First-principles data

Cs2La2ThTi2O10 (I4/mmm, no. 139); r²SCAN; magnetic moment 0.00 μB/formula unit